Simulation summary

PET-MAD-S 1.6 (machine-learned potential) gives CuGaSTe (R3m, no. 160) a conventional cell volume (hexagonal axes) of 274.5 Å³ and a number of atoms in the cell of 12.

CHGNet 0.3.0 (machine-learned potential) gives zinc-blende GeC (F-43m, no. 216) a conventional cell volume of 97.65 Å³ and a number of formula units Z of 4.

r2SCAN+U gives NaLaVO4 (P4/nmm, no. 129) a conventional cell volume (Z = 2) of 179.3 Å³ and a volume per atom of 12.81 Å³.

optB88-vdW predicts that Zn3SSe2 (I-4m2, no. 119) has a conventional cell volume of 273.0 Å³ and a number of formula units Z of 2.

vdW-DF-cx predicts that BaPb3O4 (P-62c, no. 190) has a conventional cell volume (16 atoms) of 323.8 Å³ and a volume per atom of 20.24 Å³.

DFT-r2SCAN predicts that SiO2 (P21/c) has a conventional cell volume of 341.5 Å³ and a number of atoms in the cell of 24.

r2SCAN+rVV10 gives Na2ZrBr6 (R-3, no. 148) a conventional cell volume (hexagonal axes) of 806.5 Å³, a number of atoms in the cell of 27 and a volume per atom of 29.87 Å³.

DFT-r2SCAN predicts that ZrO2 (C2/m, no. 12) has a conventional cell volume (Z = 8) of 357.1 Å³ and a volume per atom of 14.88 Å³.

PET-OMat-S (machine-learned potential) predicts that WMoC2 (P63/mmc) has a conventional cell volume of 84.27 Å³ and a number of formula units Z of 2.

DFT-r2SCAN gives Pd4Cu3Sb (Pmma, no. 51) a conventional cell volume (Z = 2) of 229.8 Å³ and a volume per atom of 14.36 Å³.

DFT-PBEsol gives AgScSe2 (P3m1, no. 156) a conventional cell volume (4 atoms) of 91.93 Å³.

DFT-HSE06 predicts that KLi2Sb (Pmmn, no. 59) has a conventional cell volume of 220.0 Å³ and a number of formula units Z of 2.

DFT-r2SCAN predicts that Ti5Tc2Zn (P4/mmm) has a conventional cell volume (8 atoms) of 125.0 Å³.

PBE+U gives Gd3Ru2IrGa8 (Immm, no. 71) a conventional cell volume of 523.0 Å³, a number of atoms in the cell of 28 and a volume per atom of 18.68 Å³.

DFT-r2SCAN predicts that LiAlSe2 (I-42d, no. 122) has a conventional cell volume (Z = 4) of 370.1 Å³ and a volume per atom of 23.13 Å³.

DFT-r2SCAN gives LiAlSi (F-43m) a conventional cell volume of 207.2 Å³, a number of formula units Z of 4 and a volume per atom of 17.27 Å³.

DFT-r2SCAN gives Cs3Gd(PO4)2 (P21) a conventional cell volume of 1091 Å³ and a number of formula units Z of 4.

PBEsol+D3(BJ) gives CaSO4 (F-43m, no. 216) a conventional cell volume of 602.9 Å³ and a number of formula units Z of 4.

MACE-MPA-0 (machine-learned potential) predicts that RbPrCdSe3 (Cmcm, no. 63) has a conventional cell volume (Z = 4) of 781.1 Å³.

DFT-PBEsol gives CaAg5In (I-4m2, no. 119) a conventional cell volume (Z = 2) of 273.8 Å³ and a volume per atom of 19.56 Å³.

DFT-r2SCAN gives Lu4InGaN2 (P-6m2) a conventional cell volume of 148.9 Å³ and a number of formula units Z of 1.

DFT-r2SCAN gives Li9Hg (R-3m, no. 166) a conventional cell volume (hexagonal axes, Z = 6) of 1150 Å³.

r2SCAN+rVV10 predicts that La5PdTe2 (Pbam, no. 55) has a conventional cell volume (16 atoms) of 497.9 Å³.

PET-OMat-S+D3(BJ) (machine-learned potential) predicts that TiSnS4 (Imma, no. 74) has a conventional cell volume of 504.8 Å³, a number of atoms in the cell of 24 and a volume per atom of 21.03 Å³.